compound & space group & functional & result \\
\hline
defect chalcopyrite zinc selenogallate & - & r2SCAN+rVV10 & volume of the conventional unit cell 332.8 Å³; number of atoms in the cell 14; volume per atom 23.77 Å³ \\
Tl$_{2}$GeTa$_{2}$O$_{4}$(BO$_{4}$)(AsO$_{4}$) & P2$_{1}$2$_{1}$2$_{1}$ & DFT-r2SCAN & conventional cell volume 1045 Å³; number of atoms in the cell 76 \\
Th$_{4}$Pt$_{4}$CdBi & P4/m & DFT-r2SCAN & volume of the unit cell 244.1 Å³; number of formula units Z 1; volume per atom 24.41 Å³ \\
YMgSn & I4/mmm & DFT-r2SCAN & cell volume 307.0 Å³; number of atoms in the cell 12; volume per atom 25.58 Å³ \\
NaTaN$_{2}$ & R$\bar{3}$m & DFT-r2SCAN & volume of the unit cell (hexagonal axes) 142.7 Å³; number of formula units Z 3 \\
Cu2GeTe2S & Imm2 & DFT-r2SCAN & cell volume V (12 atoms) 285.1 Å³ \\
K$_{6}$Cl$_{5}$I & Cmmm & PET-OMAD-S (machine-learned potential) & volume of the unit cell (Z = 2) 788.1 Å³ \\
Ta$_{4}$NbMo$_{5}$ & P4/mmm & DFT-PBEsol & cell volume V 163.2 Å³; number of formula units Z 1 \\
zinc orthogermanate & Pbam & r2SCAN+rVV10 & conventional cell volume 136.1 Å³; number of atoms in the cell 14 \\
AgBiMgCl6 & P-31c, #163 & r2SCAN+rVV10 & unit cell volume 449.5 Å³; number of formula units Z 2 \\
Bi$_{6}$CoO$_{12}$ & P$\bar{1}$ & DFT-r2SCAN & cell volume V 565.8 Å³; number of formula units Z 2; volume per atom 14.89 Å³ \\
In5P2As3 & I-4m2 & SOGGA11 & unit cell volume (20 atoms) 557.8 Å³; volume per atom 27.89 Å³ \\